Computed values

crystal; symmetry; theory; CIE L*; CIELAB a*; b*; C* (CIELAB color)
Sr4LaIn5; P4/mmm; r2SCAN meta-GGA; 82; 4; 0.00; 4
Ti4GaN2; Cmcm; r2SCAN meta-GGA; 75; 1; -1; 1
Ca3Zn3In; C2/m; r2SCAN meta-GGA; 83; 2; 6; 7
Ag4Te2S; C2/m; r2SCAN meta-GGA; 69; -1; 4; 4
ScZn2In; P4/mmm; r2SCAN meta-GGA; 78; 0.00; -1; 1
YMgAu2; Fm-3m; r2SCAN meta-GGA; 82; 7; 20; 21
SrYIn4O8; R3m; r2SCAN meta-GGA; 27; 14; -11; 18
SrPdAgSi2; I-4m2; r2SCAN meta-GGA; 76; 3; 14; 14